DFT (r2SCAN) run on hexagonal DyZnIn in P63/mmc finished: formation energy relative to the convex hull = 0.0 meV atom⁻¹, total density of states (TDOS) at EF = 0.57 per eV per atom, Sommerfeld parameter γ from the bare DOS at EF = 4.05 mJ/(mol K²), crystal density = 8.49 g/cm^3
DFT (r2SCAN) run on trigonal Hf2PdCu3Al2 in P3m1 finished: formation energy relative to the convex hull = 27 meV atom⁻¹, atomisation energy per atom = 4.94 eV atom⁻¹, total density of states (TDOS) at EF = 0.30 per eV per atom, Sommerfeld parameter γ from the bare DOS at EF = 5.60 mJ/(mol K²), crystal density = 9.49 g/cm^3, formation enthalpy with spin-orbit coupling = -0.473 eV atom⁻¹
a learned potential, harmonic, at constant volume, without any electrons' part, on a structure that the potential relaxed and DFT didn't run on monoclinic Zr4Zn2O in C2/m finished: harmonic phonon heat capacity at 298 K calculated with a machine-learned potential = 160.3 J/(mol K)
DFT (r2SCAN) run on monoclinic Na5IrO6 in C2/m finished: formation energy relative to the convex hull = 0.0 meV atom⁻¹, atomisation energy per atom = 3.89 eV atom⁻¹, total density of states (TDOS) at EF = 0.41 per eV per atom, Sommerfeld parameter γ from the bare DOS at EF = 11.6 mJ/(mol K²), crystal density = 4.72 g/cm^3, formation enthalpy with spin-orbit coupling = -1.438 eV atom⁻¹